Calculated properties

Crystal, Symmetry, System, Theory, Result
Ba3GeO5, I4/mcm, -, r2SCAN, mean electronic permittivity 3.68
Li₂Pt₂Zn₃Al, P-4m2, -, r2SCAN, permittivity at 633 nm (ε1) -17; permittivity at 633 nm (ε2) 5.4
La₂CoGaO₆, R-3, 600 K, r2SCAN+U, lattice thermal conductivity within one 100 nm grain (a) 1.7 W/(m K); lattice thermal conductivity within one 100 nm grain (b) 1.7 W/(m K); lattice thermal conductivity within one 100 nm grain (c) 2.0 W/(m K)
Ni3PtGe2, P4mm, -, r2SCAN, shear modulus 32.8 GPa; Young's modulus 93.2 GPa; Poisson ratio 0.42; density 11 g/cm³; hydrostatic bulk modulus 190 GPa; universal anisotropy index 4.3